| formula | space group | system | functional | surface ionisation energy [eV] |
|---|---|---|---|---|
| ordered Ge$_{0.3125}$Si$_{0.6875}$ | Cm | (001) surface plane, terminated by a half layer of Ge, with Si beneath, from the bulk band edges | HSE | 5.05 |